CoInTe3Ti (P2_1/m) was studied in r2SCAN+rVV10, where its total spin moment equals 0.00 μB/formula unit.